Simulation summary

When trigonal SnGeS3 [P-31m] is calculated with LDA, the unit cell volume is 214.9 Å³ and the number of atoms in the cell is 10.

When hexagonal ScRhGe [P-62m] is calculated with r2SCAN+rVV10, the unit cell volume (9 atoms) is 147.3 Å³.

When NiAg2Sn4 [C2/m] is calculated with r2SCAN, the unit cell volume is 300.5 Å³, the number of formula units Z is 2 and the volume per atom is 21.46 Å³.

When monoclinic Sr2HoMoO6 [P21/c] is calculated with r2SCAN+U, the unit cell volume (20 atoms) is 276.4 Å³ and the volume per atom is 13.82 Å³.

We ran SevenNet-l3i5 (machine-learned potential) on tetragonal Sn2InTaO6 [P4/mmm] and found that its unit cell volume is 140.7 Å³ and its number of formula units Z is 1.

When hexagonal platinum disulfide [P63mc] is calculated with sX-LDA, the unit cell volume (6 atoms) is 111.0 Å³ and the volume per atom is 18.49 Å³.

We ran BEEF-vdW on hexagonal Ti2GaO [P63/mmc] and found that its unit cell volume is 104.4 Å³ and its number of formula units Z is 2.

We ran PET-OMat-S (machine-learned potential) on tetragonal LaMn2Al5 [I4/mmm] and found that its unit cell volume (16 atoms) is 281.3 Å³.

We ran r2SCAN on monoclinic Y2HfZrN2O4 [C2] and found that its unit cell volume (20 atoms) is 263.8 Å³ and its volume per atom is 13.19 Å³.

When beta-mercury [I4/mmm] is calculated with r2SCAN (remark: doubtful: it relaxed to a cell whose proportions differ from the given one's by over 8%), the unit cell volume (2 atoms) is 54.99 Å³ and the volume per atom is 27.49 Å³.

We ran PBEsol on orthorhombic NiSi2P3 [Imm2] and found that its unit cell volume is 203.9 Å³, its number of atoms in the cell is 12 and its volume per atom is 16.99 Å³.

When triclinic Ba12MoZnSn3P11 [P1] is calculated with r2SCAN+rVV10, the unit cell volume is 874.4 Å³, the number of atoms in the cell is 28 and the volume per atom is 31.23 Å³.

We ran r2SCAN on hexagonal tungsten monoboride [P63/mmc] and found that its unit cell volume (4 atoms) is 44.24 Å³.

When monoclinic NdSeCl [P21/c] is calculated with r2SCAN+rVV10, the unit cell volume (12 atoms) is 347.0 Å³.

When Pt7In3 [C2/m] is calculated with r2SCAN, the unit cell volume is 331.1 Å³, the number of formula units Z is 2 and the volume per atom is 16.56 Å³.

We ran r2SCAN+D3(BJ)-ATM on monoclinic La3PtCu [C2/m] and found that its unit cell volume (Z = 4) is 554.0 Å³.

When orthorhombic TiTaSi4 [Amm2] is calculated with PBEsol, the unit cell volume is 171.8 Å³, the number of formula units Z is 2 and the volume per atom is 14.31 Å³.

When hexagonal SnZnO2 [P-6m2] is calculated with PBE, the unit cell volume (Z = 1) is 63.30 Å³.

We ran PBEsol+D3 on SrAl2Ge2O8 [P-3] and found that its unit cell volume is 189.0 Å³ and its number of atoms in the cell is 13.

When cubic Nb3Co2Si [Fd-3m] is calculated with PBE, the unit cell volume (96 atoms) is 1400 Å³ and the volume per atom is 14.58 Å³.

When hexagonal ScIrSb [P-62m] is calculated with r2SCAN, the unit cell volume is 170.6 Å³, the number of atoms in the cell is 9 and the volume per atom is 18.96 Å³.

When NaMo3Tc3Te3Se5 [R3] is calculated with r2SCAN+rVV10, the unit cell volume (hexagonal axes, 45 atoms) is 999.0 Å³ and the volume per atom is 22.20 Å³.

We ran PBEsol on MoW3Pt4 [Fmm2] and found that its unit cell volume (32 atoms) is 480.1 Å³.

When hexagonal TaAsI [P-6m2] is calculated with PBE+D3(BJ), the unit cell volume is 273.3 Å³ and the number of formula units Z is 4.

We ran SevenNet-l3i5 (machine-learned potential) on SnGe [P2] and found that its unit cell volume is 286.3 Å³ and its number of formula units Z is 6.

When trigonal BaLi2S2 [P-3m1] is calculated with MACE-MPA-0 (machine-learned potential), the unit cell volume is 116.1 Å³ and the number of atoms in the cell is 5.

When rhombohedral In3Ga2P2Sb3 [R3m] is calculated with r2SCAN, the unit cell volume (hexagonal axes) is 867.7 Å³ and the number of atoms in the cell is 30.

When monoclinic Ti3Ni2Si4 [C2/m] is calculated with r2SCAN, the unit cell volume (18 atoms) is 243.5 Å³.

We ran r2SCANh on orthorhombic LuFeO3 [Cmcm] and found that its unit cell volume (20 atoms) is 212.0 Å³.

When monoclinic barium diselenide [C2/c] is calculated with r2SCAN+D3(BJ), the unit cell volume is 396.1 Å³ and the number of formula units Z is 4.

When Rb2CrO3 [C2/c] is calculated with r2SCAN+U, the unit cell volume (24 atoms) is 408.0 Å³.

We ran HSE06 on tetragonal BeAg2SnTe4 [I-42m] and found that its unit cell volume is 484.8 Å³ and its number of atoms in the cell is 16.